Computed values

Within PET-OMAD-S (machine-learned potential), HP3-SiS2 (sheared by +2.25% between the [110] and [001] axes) is found to have a strain energy E_s of 1.072 meV per atom and a tangential stress of 0.696 GPa.
GaAgMgBa (R3m, no. 160) (uniaxial strain ε = +2.4% along [0001]) was studied in PET-OMAD-S (machine-learned potential), where its strain energy E_s equals 1.836 meV per atom and its uniaxial stress (tension positive) equals 0.904 GPa.
HfZrSe2Te2 (P2/m, no. 10) (uniaxial strain ε = +3% along [100]) was studied in DFT (LDA), where its strain energy E_s equals 2.724 meV per atom and its uniaxial stress (tension positive) equals 0.953 GPa.
WMoS4 (P-6m2) (+1.5% biaxial strain in the (0001) plane) was studied in r²SCAN+D3(BJ), where its strain energy E_s equals 7.143 meV per atom and its direction-averaged in-plane stress σ_ip (positive for tension) equals 4.304 GPa.
Within DFT (r2SCAN), tetragonal zircon BiVO4 (I41/amd) (-0.8% biaxial strain in the (001) plane) is found to have a strain energy E_s of 1.134 meV per atom and a direction-averaged in-plane stress σ_ip (positive for tension) of -1.626 GPa.
Within DFT (LDA), InK2CsCl6 (R3, no. 146) ((0001)-plane biaxial strain: +2%) is found to have a strain energy E_s of 2.264 meV per atom and a direction-averaged in-plane stress σ_ip (positive for tension) of 0.586 GPa.
AlB3N4 (P-4m2, no. 115) (uniaxial strain ε = +3% along [110]) was studied in WC, where its strain energy E_s equals 9.051 meV per atom and its uniaxial stress (tension positive) equals 14.34 GPa.
Within GFN1-xTB (tight binding), GeSi8C (R3m) (+1% biaxial strain in the (10-10) plane) is found to have a strain energy E_s of 1.586 meV per atom and a direction-averaged in-plane stress σ_ip (positive for tension) of 1.579 GPa.
Rh2O3(II)-type Ga2O3 (uniaxial strain ε = -1% along [001]) was studied in r²SCAN+rVV10, where its strain energy E_s equals 0.929 meV per atom and its uniaxial stress (tension positive) equals -3.213 GPa.
ordered Mg0.5Zn0.5O (R-3m, no. 166) (uniaxial strain ε = +1.6% along [0001]) was studied in DFT (r2SCAN), where its strain energy E_s equals 2.280 meV per atom and its uniaxial stress (tension positive) equals 4.892 GPa.
Within MACE-MPA-0 (machine-learned potential), Ba5As3 (P63/mcm, no. 193) ((0001)-plane biaxial strain: +3%) is found to have a strain energy E_s of 12.35 meV per atom and a direction-averaged in-plane stress σ_ip (positive for tension) of 1.645 GPa.
Within PET-OMat-S (machine-learned potential), PdPtSi (Amm2, no. 38) (uniaxial [100] strain of +3%, laterally clamped) is found to have a strain energy E_s of 8.096 meV per atom and a uniaxial stress (tension positive) of 5.791 GPa.
Within DFT (PBEsol), Cu4O3 (I41/amd) (-1.6% biaxial strain in the (110) plane) (remark: doubtful) is found to have a strain energy E_s of 1.850 meV per atom and a direction-averaged in-plane stress σ_ip (positive for tension) of -1.565 GPa.
Within DFT (r2SCAN), Nb2CaS6 (C2/m, no. 12) (uniaxial strain ε = -3% along [100]) is found to have a strain energy E_s of 3.305 meV per atom and a uniaxial stress (tension positive) of -1.341 GPa.
zinc-blende AlP (+3% biaxial (111) strain at constant perpendicular cell length) was studied in WC, where its strain energy E_s equals 22.96 meV per atom and its direction-averaged in-plane stress σ_ip (positive for tension) equals 5.595 GPa.
Within optB88-vdW, Bi2Zn (P-3m1, no. 164) (sheared by +5.4% between the [1-100] and [0001] axes) (remark: doubtful) is found to have a strain energy E_s of -0.353 meV per atom.
Within non-SCC DFTB (tight binding), α-cristobalite SiO2 (+1% biaxial (001) strain at constant perpendicular cell length) is found to have a strain energy E_s of 0.622 meV per atom and a direction-averaged in-plane stress σ_ip (positive for tension) of 0.728 GPa.
Within DFT (r2SCAN), ordered ScTe0.5Se1.5 (P1, no. 1) ((010)-plane biaxial strain: -4.5%) is found to have a strain energy E_s of 26.46 meV per atom and a direction-averaged in-plane stress σ_ip (positive for tension) of -3.897 GPa.
SnMg3SrN4 (Cm, no. 8) ((001)-plane biaxial strain: +0.75%) was studied in DFT (r2SCAN), where its strain energy E_s equals 0.820 meV per atom and its direction-averaged in-plane stress σ_ip (positive for tension) equals 1.223 GPa.
zinc-blende InSb (F-43m, no. 216) (uniaxial strain ε = -1.2% along [001]) was studied in BEEF-vdW, where its strain energy E_s equals 0.453 meV per atom and its uniaxial stress (tension positive) equals -0.347 GPa.
Mg6SSe2Te3 (Pm, no. 6) ((100)-plane biaxial strain: +1.2%) was studied in PET-OMAD-S (machine-learned potential), where its strain energy E_s equals 1.507 meV per atom and its direction-averaged in-plane stress σ_ip (positive for tension) equals 0.695 GPa.
Within hybrid DFT (HSE06), Sn2Pb3Se4Te (R3m, no. 160) (sheared by +2.25% between the [0001] and [1-100] axes) (remark: doubtful: the cells may differ in a second way, such as a distortion that only some of them made, so their differences needn't come from the stated change) is found to have a strain energy E_s of 0.486 meV per atom and a tangential stress of 0.684 GPa.
YSc5WO12 (P1) (-2% biaxial strain in the (001) plane) was studied in DFT (PBEsol), where its strain energy E_s equals 8.708 meV per atom and its direction-averaged in-plane stress σ_ip (positive for tension) equals -6.149 GPa.
Within MACE-MPA-0 (machine-learned potential), InCuIrTi (F-43m, no. 216) ((111)-plane biaxial strain: -1.6%) is found to have a strain energy E_s of 6.053 meV per atom and a direction-averaged in-plane stress σ_ip (positive for tension) of -3.744 GPa.
Within PET-OMat-S (machine-learned potential), YScC (P2/m) (+0.8% uniaxial strain along [010]) is found to have a strain energy E_s of 0.544 meV per atom and a uniaxial stress (tension positive) of 1.033 GPa.
Within DFT (r2SCAN), SnTi2PbO6 (Amm2, no. 38) ((001)-plane biaxial strain: +2.4%) is found to have a strain energy E_s of 7.579 meV per atom and a direction-averaged in-plane stress σ_ip (positive for tension) of 3.691 GPa.
Within PET-OMAD-S (machine-learned potential), 2H-AlN (sheared by +4.5% between the [1-100] and [11-20] axes) is found to have a strain energy E_s of 7.845 meV per atom and a tangential stress of 5.274 GPa.
Al4In2P5Sb (P3m1, no. 156) (+1.5% biaxial (10-10) strain at constant perpendicular cell length) was studied in DFT (PBEsol), where its strain energy E_s equals 5.232 meV per atom and its direction-averaged in-plane stress σ_ip (positive for tension) equals 2.468 GPa.
Within GAM, Al3GaInSb5 (Cm, no. 8) ((001)-plane biaxial strain: +1.6%) is found to have a strain energy E_s of 3.520 meV per atom and a direction-averaged in-plane stress σ_ip (positive for tension) of 1.135 GPa.
SrCa3O4 (Pm-3m) (+1% biaxial strain in the (001) plane) was studied in PET-OMat-S (machine-learned potential), where its strain energy E_s equals 1.890 meV per atom and its direction-averaged in-plane stress σ_ip (positive for tension) equals 1.965 GPa.
ZrHgCu2S2Te2 (C2, no. 5) (uniaxial strain ε = -1.5% along [001]) was studied in DFT (r2SCAN), where its strain energy E_s equals 0.507 meV per atom and its uniaxial stress (tension positive) equals -0.405 GPa.
thortveitite (Sc2Si2O7) (C2/m) (-0.5% uniaxial strain along [001]) was studied in rigid-ion Morse (force field), where its strain energy E_s equals 0.167 meV per atom and its uniaxial stress (tension positive) equals -0.940 GPa.